When V₂KBr₆ in P3̄1m, No. 162 is calculated with PBEsol, the cell volume is 274.4 Å³, the number of formula units Z is 1 and the volume per atom is 30.49 Å³.

We ran r2SCAN+rVV10 on Pu₂CeK₃Se₆ in C2/m, No. 12 and found that its cell volume (24 atoms) is 729.4 Å³.

When LaBiO3 in R3c is calculated with HSE06, the cell volume (hexagonal axes) is 535.2 Å³ and the number of formula units Z is 6.

When Nb2Ru2CN2 in Imm2 is calculated with PBEsol, the cell volume is 154.9 Å³ and the number of atoms in the cell is 14.

We ran r2SCAN+U on MoMg₂O₅ in P1̄, No. 2 and found that its cell volume is 171.0 Å³ and its number of formula units Z is 2.

When ZnLiPt in I4mm, No. 107 is calculated with HSE06, the cell volume is 80.41 Å³, the number of atoms in the cell is 6 and the volume per atom is 13.40 Å³.

When wurtzite SiGe in P6₃mc, No. 186 is calculated with RPBE, the cell volume is 91.64 Å³, the number of formula units Z is 2 and the volume per atom is 22.91 Å³.

When BaSi6N8 in Imm2 is calculated with r2SCAN, the cell volume is 359.4 Å³ and the number of atoms in the cell is 30.

When ScBN₂ in Amm2, No. 38 is calculated with LDA, the cell volume (8 atoms) is 73.91 Å³ and the volume per atom is 9.239 Å³.

We ran PBEsol on PbBa₄O₅ in I4, No. 79 and found that its cell volume is 401.1 Å³ and its number of atoms in the cell is 20.

We ran TM on Sc2MoB6 in P6/mmm and found that its cell volume is 83.12 Å³ and its number of formula units Z is 1.

When MgSrH₄ in Cmc2₁, No. 36 is calculated with r2SCAN, the cell volume (Z = 4) is 297.4 Å³.

When CeBaNa₂Br₈ in P2/m, No. 10 is calculated with r2SCAN+rVV10, the cell volume (Z = 1) is 420.5 Å³.

When nickel monoselenide in Fm3̄m, No. 225 is calculated with HSE06, the cell volume is 119.9 Å³ and the number of formula units Z is 4.

We ran r2SCAN on Al₂Nb₃Ti₂Si₂ in Pnma, No. 62 and found that its cell volume is 592.6 Å³ and its number of formula units Z is 4.

We ran r2SCAN on Sn₃Ni₂Li in P6̄m2, No. 187 and found that its cell volume (Z = 1) is 111.1 Å³.

We ran r2SCAN on AlZn₂La₄ in R3̄m, No. 166 and found that its cell volume (hexagonal axes) is 607.7 Å³ and its number of formula units Z is 3.

When La2CuTiS6 in Fm-3m is calculated with PBEsol, the cell volume is 791.3 Å³ and the number of atoms in the cell is 40.

We ran PET-OMat-S (machine-learned potential) on ZnY₄Si₃ in P4/mmm, No. 123 and found that its cell volume is 174.6 Å³ and its number of formula units Z is 1.

When Cu₅Co₃ in P4/mmm, No. 123 is calculated with r2SCAN, the cell volume (8 atoms) is 90.20 Å³.

We ran PET-MAD-S 1.6 (machine-learned potential) on ordered Mg₀.₅Cd₀.₅S in Cm, No. 8 and found that its cell volume is 383.2 Å³, its number of atoms in the cell is 16 and its volume per atom is 23.95 Å³.

When SrMo₂O₁₂As₂ in P2₁/c, No. 14 is calculated with HSE06, the cell volume (Z = 2) is 482.1 Å³.

When Ta₂PtS₂Se₄ in C2/m, No. 12 is calculated with rev-vdW-DF2, the cell volume is 379.6 Å³ and the number of formula units Z is 2.

We ran r2SCAN on Sr3Au2O4 in P21/c and found that its cell volume (36 atoms) is 658.1 Å³.

When Al₃PtLi₂O₆ in P6₃/mmc, No. 194 is calculated with r2SCAN, the cell volume is 211.0 Å³ and the number of formula units Z is 2.

We ran r2SCAN on WSi₃ in Pmma, No. 51 and found that its cell volume is 1192 Å³, its number of atoms in the cell is 80 and its volume per atom is 14.90 Å³.

We ran r2SCAN on CuCoLa in P6̄m2, No. 187 and found that its cell volume (3 atoms) is 60.87 Å³.

We ran r2SCAN+rVV10 on Nb₅Te₈ in C2/m, No. 12 and found that its cell volume is 675.0 Å³ and its number of formula units Z is 2.

We ran r2SCAN+rVV10 on beryllium carbonate in I4₁/acd, No. 142 and found that its cell volume (Z = 16) is 816.8 Å³.

We ran PBEsol on MgScCoNi3 in R3m and found that its cell volume (hexagonal axes) is 230.9 Å³ and its number of atoms in the cell is 18.

When LaMgAuAg in R3m is calculated with HSEsol, the cell volume (hexagonal axes, Z = 3) is 277.6 Å³ and the volume per atom is 23.13 Å³.

We ran B3LYP on half-Heusler CoHfSb and found that its cell volume (12 atoms) is 225.2 Å³.